Simulation summary

Pt2InS3 (space group P-3m1, #164)
functional: r2SCAN
S quadrupolar coupling constant C_Q (absolute value): 7.97 MHz
highest ν_NQR(S): 4.13 MHz